compound  symmetry  theory  remark  result
La2AuN  Cmcm  DFT-r2SCAN  -  volume of the unit cell (16 atoms) 358.6 Å³; volume per atom 22.41 Å³
orthorhombic TaRuAgCo intermetallic  Pmmm  PET-OMat-S (machine-learned potential)  -  unit-cell volume 58.57 Å³; number of formula units Z 1
RuZn  Pm-3m  DFT-PBEsol  -  volume of the unit cell (2 atoms) 26.48 Å³
rhombohedral nickel gallium silicide Ni₂GaSi₃  R-3m  DFT-r2SCAN  -  cell volume (hexagonal axes, 36 atoms) 478.4 Å³
cubic TiSeTe  F-43m  PET-OMAD-S (machine-learned potential)  -  unit-cell volume (48 atoms) 1138 Å³
rhombohedral Tl₂Cu₃(AsF₆)F₆  R-3m  r2SCAN+U+rVV10  -  cell volume (hexagonal axes, 54 atoms) 837.5 Å³
KIn2CAs  P4mm  PET-OMat-S (machine-learned potential)  -  cell volume V 135.9 Å³; number of atoms in the cell 5
tetragonal Ca₈SnGeP₂  I4/mmm  DFT-HSE06  -  conventional cell volume 717.8 Å³; number of formula units Z 2
orthorhombic hafnium manganese silicide HfMnSi  Pnma  DFT-r2SCAN  -  cell volume V 187.6 Å³; number of formula units Z 4; volume per atom 15.63 Å³
cubic TiBi intermetallic  Fm-3m  MACE-MPA-0 (machine-learned potential)  -  cell volume V 187.3 Å³; number of formula units Z 4
tetragonal rubidium barium indium phosphide RbBaInP₂  P-4m2  DFT-PBEsol  -  unit-cell volume 195.1 Å³; number of formula units Z 1
triclinic KB₃S₅  P1  r2SCAN+rVV10  -  cell volume V 180.9 Å³; number of atoms in the cell 9
tetragonal W₂MoGe₃Si₃  I4mm  DFT-PBEsol  -  volume of the unit cell (18 atoms) 253.9 Å³
tetragonal magnesium indium nitride Mg₆In₂N  P4/mmm  DFT (LDA)  -  unit-cell volume (Z = 1) 163.4 Å³
orthorhombic Mg₂Sc₂Ni intermetallic  Fmmm  DFT-PBEsol  doubtful: the k-mesh, or the interpolation on it, may be too coarse  unit cell volume 396.9 Å³; number of formula units Z 4; volume per atom 19.84 Å³
tetragonal GeSnO₄  P-4m2  DFT-PBE  -  unit cell volume 67.15 Å³; number of formula units Z 1